Formula	Symmetry	Functional	Result
In<sub>3</sub>BP<sub>3</sub>Sb	Amm2, orthorhombic	TASK	hole effective mass (harmonic mean over directions) 0.146 m₀
Ba<sub>2</sub>PtIn<sub>3</sub>	Cm, monoclinic	DFT-r2SCAN	V/N 30.7 Å3/atom